DFT results

At the Boltzmann equation in r2SCAN+rVV10 level, AlBe2CuTe4 (I-42m) shows a relative coherence contribution to the lattice thermal conductivity at 300 K (BTE, r2SCAN) of 0.33 %, a lattice thermal conductivity anisotropy ratio κ_max/κ_min at 300 K (BTE, r2SCAN) of 1.12, a minimum principal component of κph(300 K) from the BTE at the r²SCAN level of 17.51 W/mK, a mean phonon Γ/ω at 300 K (r2SCAN BTE) of 0.73 % and a lattice thermal conductivity (κxx + κyy + κzz)/3 at 300 K (r2SCAN, BTE) of 18.89 W/mK.

At the HSE06 level, Ca2Au3As4 (P4mm) shows a calculated bandgap of 0.0 eV.

According to HSE06, Sr2YFe2GaO7 (Cc) has a calculated bandgap of 2.2 eV.

At the r²SCAN level, MgHfN2 (Pnma) shows a Mg phonon band center of 318 cm⁻¹, a Hf phonon band center of 167 cm⁻¹ and a N phonon band center of 523 cm⁻¹.